Simulation summary

With PBE+U, we obtain for Eu3Sb2As2 (space group Fdd2) (remark: another spin order may be lower) a magnetic moment per formula unit of 21.0 μB. Calculations on CsPtSb (space group P63/mmc) with PBE yield a magnetic moment per formula unit of 0.00 μB. Calculations on Mo4InSe8 (space group F-43m) with r2SCAN yield a magnetic moment of 1.06 μB/formula unit. Calculations on TiV2O6 (space group P42/mnm) with HSE06 yield a magnetic moment of 2.00 μB/formula unit. With r2SCAN+U, we obtain for Sr2CoO3Cl (space group P21/m) a net moment of 0.00 μB/formula unit. With PBEsol, we obtain for AuGa2Al3 (space group Cmcm) a magnetic moment per formula unit of 0.00 μB. With PBE, we obtain for In6Te2Se7 (space group P31m) a net moment per formula unit of 0.00 μB. Calculations on monoclinic dysprosium niobate with r2SCAN (remark: other calculations of this phase find no net moment) yield a total magnetic moment of 5.00 μB/formula unit. With r2SCAN, we obtain for Ta6MoFe5 (space group Cmmm) a total spin moment of 0.70 μB/formula unit. Calculations on FeCoRhSbAs4 (space group P21/c) with r2SCAN+rVV10 (remark: the magnetic order is undecided) yield a magnetic moment per formula unit of 2.98 μB. Calculations on Tl2PdRuCl6 (space group Fm-3m) with r2SCAN+rVV10 (remark: the magnetic order is undecided) yield a magnetic moment per formula unit of 0.58 μB. Calculations on BaW2O7 (space group P21/c) with r2SCAN yield a total spin moment of 0.00 μB per formula unit. Calculations on RbNiMn3O8 (space group C2/m) with PBE+U (remark: another spin order may be lower) yield a net magnetic moment of 10.00 μB per formula unit. With r2SCAN+rVV10, we obtain for MgCdSb2 (space group P21/c) a total magnetic moment of 0.00 μB per formula unit. Calculations on TiMnPt2 (space group P4/mmm) with LDA (VWN) yield a net moment per formula unit of 2.54 μB. With r2SCAN, we obtain for LuZr2NbO8 (space group C2) a total magnetic moment of 0.00 μB/formula unit.